First-principles data

Crystal  Symmetry  Theory  Result
CdHgZn2S4  P3m1  PBE  volume of the unit cell 185.4 Å³; number of formula units Z 1
MgBeTe2  P6_3mc  r²SCAN+rVV10  volume of the unit cell 202.0 Å³; number of atoms in the cell 8
Ta2MoSi2  P4/mbm  r²SCAN+SOC  volume of the unit cell (Z = 2) 151.7 Å³
TiWRuCo  P4mm  PET-OMat-S (machine-learned potential)  volume of the unit cell (4 atoms) 56.07 Å³
Ga5NPAs3  Cm  HSE06  volume of the unit cell 392.4 Å³; number of formula units Z 2
Sn4Ge3  C2/m  PBE  volume of the unit cell (14 atoms) 355.9 Å³
CuSi  Pnma  r2SCAN  volume of the unit cell 216.8 Å³; number of atoms in the cell 16
Mg3Y6Al2In  Immm  HSE06  volume of the unit cell (Z = 2) 609.7 Å³; volume per atom 25.40 Å³
trinickel nitride  P6_322  MACE-MPA-0 (machine-learned potential)  volume of the unit cell 76.69 Å³; number of atoms in the cell 8
beta-BaZn2As2  I4/mmm  PBE  volume of the unit cell (Z = 2) 236.0 Å³
V2CoNiIr2Al2  P-4m2  r2SCAN  volume of the unit cell 103.7 Å³; number of atoms in the cell 8
Er2CoPa4O14  C2/m  r²SCAN+U  volume of the unit cell (Z = 2) 524.6 Å³